First-principles data

[r2SCAN+U] Ba3Cr2O8 (barium chromate(V)) (space group C2): n(Ba 5p) per atom summed over filled states = 5.9, Ba 5p-band center vs. VBM (occupied states) = -12.43 eV, n(Cr 3d) per atom summed over filled states = 3.9, Cr 3d-band center vs. VBM (occupied states) = -5.03 eV, n(O 2p) per atom summed over filled states = 4.9, O 2p-band center vs. VBM (occupied states) = -4.01 eV
[r2SCAN+rVV10] C10H12CoN2O8P2 (space group P-1): n(N 2p) per atom summed over filled states = 3.4, N 2p-band center vs. VBM (occupied states) = -5.14 eV, n(H 1s) per atom summed over filled states = 0.6, H 1s-band center vs. VBM (occupied states) = -7.09 eV, n(Co 3d) per atom summed over filled states = 7.2, Co 3d-band center vs. VBM (occupied states) = -1.86 eV
[DFT-r2SCAN] lanthanum neptunium nitride (La2NpN4) (space group Pbam): n(La 5d) per atom summed over filled states = 1.4, La 5d-band center vs. VBM (occupied states) = -2.37 eV, n(La 4f) per atom summed over filled states = 0.2, La 4f-band center vs. VBM (occupied states) = -1.78 eV, n(Np 6d) per atom summed over filled states = 1.9, Np 6d-band center vs. VBM (occupied states) = -2.82 eV
[DFT-r2SCAN] magnesium rhodium germanide (Mg2Rh3Ge) (space group Cmmm): n(Rh 4d) per atom summed over filled states = 8.7, centroid of the occupied Rh 4d PDOS (E_F = 0) = -2.47 eV, n(Ge 4s) per atom summed over filled states = 1.4, centroid of the occupied Ge 4s PDOS (E_F = 0) = -9.73 eV, n(Ge 4p) per atom summed over filled states = 2.9, centroid of the occupied Ge 4p PDOS (E_F = 0) = -4.41 eV